Simulation summary

triclinic ScTeI$_7$ in P$\bar{1}$, triclinic | r²SCAN+rVV10 | unit-cell volume: 723.2 Å³ | number of atoms in the cell: 18
tetragonal SnMn$_2$YSi in I4mm, tetragonal | DFT-r2SCAN | volume of the unit cell (Z = 2): 193.0 Å³ | volume per atom: 19.30 Å³
triclinic Ir$_2$Ca$_5$SrO$_{12}$ in P1, triclinic | DFT-PBEsol | unit cell volume: 279.4 Å³ | number of atoms in the cell: 20 | volume per atom: 13.97 Å³
GaSc4N5 in Imm2 | DFT-PBEsol | conventional cell volume: 272.2 Å³ | number of formula units Z: 2